DFT results

CaZn11 (space group I41/amd, tetragonal) | r2SCAN meta-GGA | nearest neighbours (Zn–Zn): 2.55 Å | nearest neighbours (Ca–Zn): 3.24 Å
Y12Cu6Ga (space group Im-3) | r2SCAN meta-GGA | interband ε2 (3 eV): 8.5 | interband ε2 (5 eV): 5.3
CaLaAsSe (space group R3m, rhombohedral) | r2SCAN+rVV10 | bulk modulus: 58 GPa
Ag2GaAlSe4 (space group I-42m, tetragonal) | DFT (PBEsol) | elastic constant C33: 86.31 GPa | elastic constant C44: 23.29 GPa | Poisson's ratio (Hill average): 0.365 | longitudinal speed of sound in a polycrystal: 3.974 km/s | transverse speed of sound in a polycrystal: 1.829 km/s | elastic Debye temperature: 212.2 K